Li2TlCrF6 (space group C2/c, #15) was studied in DFT-HSE06, where its calculated least direct gap equals 5.24 eV and its calculated band gap with spin-orbit coupling equals 5.09 eV.